DFT results

According to PET-OMAD-S (machine-learned potential), ZrSi2O6 (C2, No. 5) has a cell volume V (Z = 2) of 282.3 Å³.
According to DFT (PBEsol), TiRb2Br2Cl4 (I4/mmm, No. 139) has a unit cell volume of 510.3 Å³ and a number of formula units Z of 2.
According to r2SCAN meta-GGA, Sn3Sr2 (P4/mbm, No. 127) has a volume of the conventional unit cell of 325.2 Å³ and a number of atoms in the cell of 10.
According to DFT (PBEsol), silicon carbide (Cm, No. 8) has a unit-cell volume of 125.3 Å³ and a number of formula units Z of 6.